Simulation summary

Task: estimate the PBE+D3(BJ) result for tantalum disulfide [No. 12].
Answer: unit cell volume (Z = 2) 111.1 Å³

Task: estimate the PET-MAD-S 1.6 (machine-learned potential) result for CrMoO₆ [No. 123].
Answer: unit cell volume (8 atoms) 101.4 Å³

Q: What does EAM (force field) give for TaTiAl₆ [No. 65]?
A: The unit cell volume is 268.4 Å³, the number of atoms in the cell is 16 and the volume per atom is 16.78 Å³.

Q: What does r2SCAN give for Zr₂SnB [No. 166]?
A: The unit cell volume (hexagonal axes, Z = 3) is 233.2 Å³.

Q: What does PBE give for calcium titanate [No. 160]?
A: The unit cell volume (hexagonal axes, Z = 3) is 179.5 Å³ and the volume per atom is 11.97 Å³.

Task: estimate the r2SCAN result for TiSiS [No. 129].
Answer: unit cell volume (6 atoms) 89.28 Å³

Q: What does r2SCAN give for SrLaPd10 [Pmmm]?
A: The unit cell volume is 222.0 Å³ and the number of atoms in the cell is 12.

Task: estimate the LDA result for B19 VPt.
Answer: unit cell volume 54.10 Å³ and number of formula units Z 2

Task: estimate the LDA result for chalcopyrite cadmium silicon phosphide.
Answer: unit cell volume (16 atoms) 328.9 Å³

Task: estimate the r2SCAN result for CaCl2F12 [P-3].
Answer: unit cell volume (15 atoms) 223.5 Å³

Task: estimate the r2SCAN result for CaTi₂Te₅ [No. 2].
Answer: unit cell volume (Z = 10) 2374 Å³

Q: What does PET-MAD-S 1.6 (machine-learned potential) give for Cs2BrClF4 [P2/m]?
A: The unit cell volume is 217.8 Å³ and the number of formula units Z is 1.

Q: What does PBEsol give for In2CrF4 [I4/mmm]?
A: The unit cell volume (Z = 2) is 232.4 Å³.

Q: What does PBE give for Au [Fm-3m]?
A: The unit cell volume is 71.93 Å³, the number of atoms in the cell is 4 and the volume per atom is 17.98 Å³.

Q: What does r2SCAN give for LaZr₂Ni [No. 123]?
A: The unit cell volume (Z = 1) is 87.79 Å³ and the volume per atom is 21.95 Å³.

Q: What does PBEsol give for Li₃Zn₅Ag₆ [No. 38] (remark: doubtful: it relaxed to a cell whose proportions differ from the given one's by over 8%)?
A: The unit cell volume is 415.1 Å³, the number of formula units Z is 2 and the volume per atom is 14.83 Å³.

Task: estimate the PBEsol result for LaZn4 [Cmcm].
Answer: unit cell volume (Z = 4) 375.3 Å³

Q: What does PET-OMAD-S (machine-learned potential) give for tetragonal thallium monosulfide [No. 140]?
A: The unit cell volume (16 atoms) is 402.9 Å³.

Task: estimate the PET-OMAD-S+D3(BJ) (machine-learned potential) result for InGa₃Al₂N₆ [No. 21].
Answer: unit cell volume (24 atoms) 275.7 Å³

Q: What does r2SCAN give for KNaGdNbO₅ [No. 129]?
A: The unit cell volume is 263.2 Å³, the number of atoms in the cell is 18 and the volume per atom is 14.62 Å³.

Q: What does MACE-MPA-0 (machine-learned potential) give for BaPd₂Ga [No. 166]?
A: The unit cell volume (hexagonal axes) is 291.1 Å³ and the number of formula units Z is 3.

Q: What does PET-OMAD-S (machine-learned potential) give for ordered Ba₁.₅Sr₁.₅Mg [No. 71]?
A: The unit cell volume (16 atoms) is 743.7 Å³.

Q: What does HSE12s give for Ag₂CuAl₉ [No. 164]?
A: The unit cell volume is 196.0 Å³ and the number of atoms in the cell is 12.

Q: What does HSE06 give for ordered SrZn₁.₅Hg₀.₅Al₂ [No. 38]?
A: The unit cell volume is 431.8 Å³ and the number of atoms in the cell is 20.